With MS-PBEl, we obtain for Co6Fe2Lu3Ni (space group R-3m, no. 166) (remark: another spin order may be lower) a total spin moment per formula unit of 13.01 μB.
With vdW-DF-cx, we obtain for perovskite ETO (space group Pm-3m, no. 221) (remark: in its own antiferromagnetic order) a total magnetic moment of 0.00 μB per formula unit.
Calculations on orthorhombic terbium manganite with r2SCAN+rVV10 (remark: in its own antiferromagnetic order; 4f moments left out) yield a total spin moment per formula unit of 0.00 μB.
Calculations on CdIrO6Sr3 (space group R-3c, no. 167) with r2SCAN yield a total magnetic moment of 1.00 μB per formula unit.
With r2SCAN, we obtain for Fe4Ni4Pt5 (space group I4/m, no. 87) (remark: another spin order may be lower) a total spin moment of 17.86 μB per formula unit.
With vdW-DF-cx, we obtain for CrGeAl2 (space group I4/mmm) a total spin moment per formula unit of 0.00 μB.
Calculations on perovskite gadolinium scandate with r2SCAN yield a total spin moment of 0.00 μB per formula unit.
Calculations on Mn2O6Zr (space group P42/mnm, no. 136) with r2SCAN yield a net magnetic moment of 0.00 μB per formula unit.
Calculations on NiSn (space group P63/mmc) with r2SCAN yield a total spin moment of 0.00 μB per formula unit.
With r2SCAN, we obtain for Nb6FeAs2 (space group P-62m) a net moment of 0.00 μB/formula unit.
Calculations on Li2MoO4Ti (space group P-6m2, no. 187) with PBEsol (remark: doubtful; another spin order may be lower) yield a total magnetic moment of 0.60 μB per formula unit.
Calculations on Co2YZr (space group P4/mmm, no. 123) with r2SCAN (remark: doubtful; other calculations of this phase find no net moment) yield a magnetic moment of 1.33 μB per formula unit.